DFT results

Within DFT-r2SCAN, LaIrCoO6 [P312] (remark: other calculations of this phase find no net moment) is found to have a net magnetic moment of 2.98 μB/formula unit.

HfTiInC [P63mc] was studied in DFT-PBEsol, where its magnetic moment equals 0.00 μB/formula unit.